{"formula": "HfSc₂Y", "sg": "C2/m, #12", "xc": "DFT (r2SCAN)", "ħω_p [eV]": 1.93, "rms band velocity at the Fermi level [×10⁵ m/s]": 1.99, "product of resistivity and mean free path [×10⁻¹⁶ Ω m²]": 28.3, "lowest plasma frequency ωp [eV]": 1.52, "maximum Drude plasma frequency [eV]": 2.47, "product of resistivity and electron mean free path along the most favourable axis [×10⁻¹⁶ Ω m²]": 18.1}
{"formula": "KCsAsF₆", "sg": "P3m1, #156", "xc": "DFT-PBEsol", "remark": "without LO-TO splitting", "highest Γ-point phonon frequency [cm-1]": 504}
{"formula": "PuCsHBr₆", "sg": "P1, #1", "xc": "r2SCAN+rVV10", "minimum hydrogen–bromine bond distance d_min [Å]": 1.54, "minimum plutonium–bromine bond distance d_min [Å]": 2.69, "minimum cesium–bromine bond distance d_min [Å]": 3.65}
{"formula": "Ta₃LuO₉", "sg": "P2₁/m, #11", "xc": "hybrid DFT (HSE06)", "calculated direct band gap [eV]": 5.11, "calculated band gap in the presence of spin-orbit coupling [eV]": 4.93, "calculated direct gap Eg,dir with spin-orbit coupling included [eV]": 5.06}
{"formula": "AlPdTe₄", "sg": "C2/m, #12", "xc": "r2SCAN+rVV10", "minimum palladium–tellurium bond distance d_min [Å]": 2.69, "minimum aluminum–tellurium bond distance d_min [Å]": 2.76}
{"formula": "B1 magnesium oxide", "case": "F_O–Va_Mg pair", "xc": "hybrid DFT (HSE06)", "remark": "shallow levels aren't counted", "most positive stable net charge [e]": 2, "lowest charge at which the defect is stable [e]": -1}
{"formula": "Zn₆AuRh", "sg": "Fmmm, #69", "xc": "DFT (r2SCAN)", "interband part of Im ε(ω) at a photon energy of 0.5 eV": 80, "interband part of Im ε(ω) at a photon energy of 0.75 eV": 50, "interband part of Im ε(ω) at a photon energy of 1 eV": 40, "interband part of Im ε(ω) at a photon energy of 1.25 eV": 34, "interband part of Im ε(ω) at a photon energy of 1.5 eV": 25, "interband part of Im ε(ω) at a photon energy of 2 eV": 19}
{"formula": "Ga₂RhLa₂", "sg": "C2/m, #12", "xc": "DFT (r2SCAN)", "average volume per atom [Å^3/atom]": 24.8}
{"formula": "Ga₂Zr₅C₃", "sg": "R3̄m, #166", "case": "element: Ga", "xc": "r2SCAN, harmonic", "lowest optical phonon frequency ω_opt(Γ) in r2SCAN (< 0 if imaginary) [cm-1]": 62, "highest Γ-point phonon frequency without LO-TO splitting (r2SCAN) [cm-1]": 594, "ω_min at cell-doubling q-points (r2SCAN, negative if imaginary) [cm-1]": 22, "r2SCAN imaginary soft-mode frequency (most negative value, 0 if none) [cm-1]": 0, "r²SCAN maximum phonon frequency ω_max [cm-1]": 626, "r²SCAN mean phonon frequency [cm-1]": 286}
{"formula": "Al₇Sr₂Ge", "sg": "P4mm, #99", "xc": "DFT (r2SCAN)", "E_form [eV atom⁻¹]": -0.28}
{"formula": "VAlSbO₆", "sg": "P4₂nm, #102", "xc": "r2SCAN+U", "density-of-states mass of conduction electrons [m0]": 6.4, "CB effective density of states at 300 K [per cm³]": 4.1e+20, "energy of the next same-spin conduction band above the lowest conduction band [eV]": 0.28, "effective mass of a hole (m*h) [m0]": 12, "valence-band density-of-states effective mass [m0]": 20, "NV (300 K) [per cm³]": 2.2e+21}
{"formula": "Zr₄N₃S", "sg": "P6₃/mmc, #194", "xc": "DFT (r2SCAN)", "B0 [GPa]": 219}